First-principles data

compound; symmetry; system; theory; remark; result
film of Pd(111) on NaF(001) (rock salt structure); -; -; r2SCAN+rVV10; this method failed a lab check: a work of adhesion's change between two substrates; "work of separation 0.500 J/m^2; min(W_sep, 2γ_metal) 0.498 J/m^2; contact angle 137 degrees"
C12H15NO4S; P-1; -; r2SCAN+rVV10 shifted to the HSE06 gap; -; "long-wavelength refractive index 1.68; optical permittivity ε_opt 2.81; real refractive index (589 nm) 1.71; Δn (long-wavelength limit) 0.205; birefringence value (Δn) at λ = 589 nm 0.235; νd 26"
Fm-3m Ir(100)/Fm-3m NiO(100) contact; -; -; r2SCAN+rVV10 with HSE06 band edges; this method failed a lab check: a barrier's change between two metals on one substrate; "Schottky barrier Φn 2.81 eV; Schottky barrier Φp 1.82 eV"
EuB3O6; C2/c; -; r2SCAN; -; "energy above the ground-state hull 19 meV/atom; cohesive energy 6.57 eV atom⁻¹; ρ 4.64 g cm⁻³"
Mn2C; Pnnm; +1.6% uniaxial strain along [010]; MS-PBEl; -; calculated band gap Eg 0.00 eV
Ti2VAu; P4/mmm; -; r2SCAN; -; "magnitude of the spin contribution to the titanium magnetic moment in the presence of SOC 0.24 μB; magnitude of the spin contribution to the vanadium magnetic moment in the presence of SOC 1.50 μB"
V3MgO8; C2/c; -; r2SCAN+U; -; "stiffness coefficient c44 38.1 GPa; stiffness coefficient c55 37.0 GPa; stiffness coefficient c66 72.7 GPa; stiffness coefficient c15 -1.3 GPa; stiffness coefficient c25 3.3 GPa; stiffness coefficient c35 7.8 GPa"
Cd7MgTe8; F-43m; positive charge carriers (holes); HSE06 + spin-orbit coupling; -; "(PF/τ)_max (300 K) 6.0 ×10¹⁰ W/(m K² s); (PF/τ)_max (600 K) 17 ×10¹⁰ W/(m K² s); (PF/τ)_max (900 K) 29 ×10¹⁰ W/(m K² s)"
palmierite (K2PbS2O8); -; n-type carriers; HSE06 + spin-orbit coupling; -; "Seebeck coefficient S at T = 600 K and doping concentration 1e+18 cm⁻³ -776 uV/K; Seebeck coefficient S at T = 600 K and doping concentration 1e+19 cm⁻³ -578 uV/K; Seebeck coefficient S at T = 600 K and doping concentration 1e+20 cm⁻³ -380 uV/K; Seebeck coefficient S at T = 600 K and doping concentration 1e+21 cm⁻³ -182 uV/K"
VGaO4; Cmcm; Ga 2p photoelectron line, reference: gallium, in space group 64; r2SCAN; -; "binding energy EB (E_VBM = 0) 1115.28 eV; core-electron binding energy shift (ΔCEBE) -1.12 eV; initial-state BE shift -3.13 eV; final-state contribution to the CLS 2.02 eV"
Cu6PdMg12; Im-3; -; r2SCAN; -; "CIE L* 93; colour parameter a* -1; CIE 1976 b* coordinate 2; colour coordinate C* (CIELAB) 2"
Bi2CsS4; P-1; -; r2SCAN+rVV10; -; "Cs 5p orbital occupancy per atom 6.0; VBM-referenced center of mass of the occupied Cs 5p partial DOS -7.90 eV; Bi 6s orbital occupancy per atom 1.9; VBM-referenced center of mass of the occupied Bi 6s partial DOS -10.11 eV; Bi 6p orbital occupancy per atom 2.2; S 3p orbital occupancy per atom 4.7"